Crystal	Space group	Functional	Result
Pd5Ga3	Cmmm	DFT-r2SCAN	number of electrons in occupied 4d states per Pd atom 9.3; centroid of the occupied Pd 4d PDOS (E_F = 0) -3.49 eV; number of electrons in occupied 4s states per Ga atom 1.1; centroid of the occupied Ga 4s PDOS (E_F = 0) -7.17 eV; number of electrons in occupied 4p states per Ga atom 2.0; centroid of the occupied Ga 4p PDOS (E_F = 0) -4.27 eV
Ti3Ni5	Ibam	DFT-r2SCAN	number of electrons in occupied 3d states per Ti atom 3.0; centroid of the occupied Ti 3d PDOS (E_F = 0) -2.41 eV; number of electrons in occupied 3d states per Ni atom 8.8; centroid of the occupied Ni 3d PDOS (E_F = 0) -2.31 eV
BaMgPd2In4	Amm2	DFT-r2SCAN	number of electrons in occupied 5p states per In atom 2.3; centroid of the occupied In 5p PDOS (E_F = 0) -2.74 eV
C16H12Cl2O2	P-1	r2SCAN+rVV10	number of electrons in occupied 2p states per C atom 2.7; centroid of the occupied C 2p PDOS (E_VBM = 0) -4.52 eV; number of electrons in occupied 1s states per H atom 0.7; centroid of the occupied H 1s PDOS (E_VBM = 0) -5.63 eV; number of electrons in occupied 2p states per O atom 4.5; centroid of the occupied O 2p PDOS (E_VBM = 0) -3.27 eV
Nb4Ru5In	P4/mmm	DFT-r2SCAN	number of electrons in occupied 5p states per In atom 2.1; centroid of the occupied In 5p PDOS (E_F = 0) -4.16 eV
Ba6RhAu2S	R3	DFT-r2SCAN	number of electrons in occupied 3p states per S atom 5.5; centroid of the occupied S 3p PDOS (E_F = 0) -3.29 eV
VCrC	P2_1/c	DFT-r2SCAN	number of electrons in occupied 3d states per V atom 3.8; centroid of the occupied V 3d PDOS (E_F = 0) -2.36 eV; number of electrons in occupied 3d states per Cr atom 5.0; centroid of the occupied Cr 3d PDOS (E_F = 0) -2.53 eV; number of electrons in occupied 2p states per C atom 3.3; centroid of the occupied C 2p PDOS (E_F = 0) -4.71 eV
Y3CuAl3Sn2	P-62m	DFT-r2SCAN	number of electrons in occupied 5s states per Sn atom 1.2; centroid of the occupied Sn 5s PDOS (E_F = 0) -7.98 eV; number of electrons in occupied 5p states per Sn atom 3.0; centroid of the occupied Sn 5p PDOS (E_F = 0) -2.76 eV